Simulation summary

K2Si4O9 in P63/m by r²SCAN -> first-order pressure coefficient of the electronic gap 67.7 meV/GPa, theoretical band gap volume deformation potential -6.61 eV, theoretical a_V (lowest direct gap) -6.13 eV, bulk modulus of elasticity 97.5 GPa
NaGa(NH2)4 in P2_1/c, no. 14 by r²SCAN+rVV10 -> first-order pressure coefficient of the electronic gap 128 meV/GPa, theoretical band gap volume deformation potential -1.51 eV, theoretical a_V (lowest direct gap) -1.47 eV, bulk modulus of elasticity 11.8 GPa
AgSc(SeO3)2 in Pnma by r²SCAN -> first-order pressure coefficient of the electronic gap 4.0 meV/GPa, theoretical band gap volume deformation potential -0.20 eV, theoretical a_V (lowest direct gap) -0.04 eV, bulk modulus of elasticity 49.8 GPa
Ti3GeO8 in C222, no. 21 by r²SCAN -> first-order pressure coefficient of the electronic gap 2.1 meV/GPa, theoretical band gap volume deformation potential -0.41 eV, theoretical a_V (lowest direct gap) -0.11 eV, bulk modulus of elasticity 196 GPa
HfP2S6 in P4_2/m, no. 84 by r²SCAN -> first-order pressure coefficient of the electronic gap 34.6 meV/GPa, theoretical band gap volume deformation potential -0.81 eV, theoretical a_V (lowest direct gap) -0.56 eV, bulk modulus of elasticity 23.4 GPa
tetragonal Sr2MgWO6 by r²SCAN -> first-order pressure coefficient of the electronic gap 10.9 meV/GPa, theoretical band gap volume deformation potential -1.57 eV, theoretical a_V (lowest direct gap) -1.57 eV, bulk modulus of elasticity 144 GPa
strontium gold fluoride SrAu2F8 in I422, no. 97 by r²SCAN -> first-order pressure coefficient of the electronic gap -16.5 meV/GPa, theoretical band gap volume deformation potential 0.52 eV, theoretical a_V (lowest direct gap) 0.52 eV, bulk modulus of elasticity 31.7 GPa
potassium niobium selenide K3NbSe4 in Pnma, no. 62 by r²SCAN+rVV10 -> first-order pressure coefficient of the electronic gap -25.0 meV/GPa, theoretical band gap volume deformation potential 0.47 eV, theoretical a_V (lowest direct gap) 0.47 eV, bulk modulus of elasticity 18.9 GPa
LiCa4B3N6 in Im-3m, no. 229 by r²SCAN -> first-order pressure coefficient of the electronic gap 31.7 meV/GPa, theoretical band gap volume deformation potential -2.90 eV, theoretical a_V (lowest direct gap) -4.55 eV, bulk modulus of elasticity 91.5 GPa
Na6MgBr8 in Fm-3m by r²SCAN+rVV10 -> first-order pressure coefficient of the electronic gap 120 meV/GPa, theoretical band gap volume deformation potential -2.53 eV, theoretical a_V (lowest direct gap) -2.53 eV, bulk modulus of elasticity 21.2 GPa
C26H14F4I2N6 in P-1, no. 2 by r²SCAN+rVV10 -> first-order pressure coefficient of the electronic gap -48.4 meV/GPa, theoretical band gap volume deformation potential 0.55 eV, theoretical a_V (lowest direct gap) 0.74 eV, bulk modulus of elasticity 11.3 GPa
Ba3PN in Pmc21 by r²SCAN+rVV10 -> first-order pressure coefficient of the electronic gap -172 meV/GPa, theoretical band gap volume deformation potential 4.57 eV, bulk modulus of elasticity 26.6 GPa
Tl2BaP4O12 in I-4 by r²SCAN -> first-order pressure coefficient of the electronic gap 47.3 meV/GPa, theoretical band gap volume deformation potential -1.23 eV, theoretical a_V (lowest direct gap) -1.85 eV, bulk modulus of elasticity 26.0 GPa
yttrium scandium oxide YScO3 in R-3, no. 148 by r²SCAN -> first-order pressure coefficient of the electronic gap 12.0 meV/GPa, theoretical band gap volume deformation potential -1.95 eV, theoretical a_V (lowest direct gap) -2.68 eV, bulk modulus of elasticity 163 GPa
sodium barium vanadium fluoride NaBaVF6 in P312, no. 149 by r²SCAN+U -> first-order pressure coefficient of the electronic gap -8.0 meV/GPa, theoretical band gap volume deformation potential 0.41 eV, theoretical a_V (lowest direct gap) 0.43 eV, logarithmic derivative of the magnetic moment with respect to volume 0.02, bulk modulus of elasticity 51.7 GPa
Zr(O2)(SO4) in Pnma by r²SCAN -> first-order pressure coefficient of the electronic gap 50.4 meV/GPa, theoretical band gap volume deformation potential -3.52 eV, theoretical a_V (lowest direct gap) -3.52 eV, bulk modulus of elasticity 69.8 GPa